## InAl3S4 [P63mc]
r²SCAN+D3(BJ) results
unit cell volume: 364.1 Å³
number of atoms in the cell: 16
volume per atom: 22.76 Å³

## NbV3Au2 [P-1]
DFT-PBEsol results
unit cell volume (Z = 2): 181.4 Å³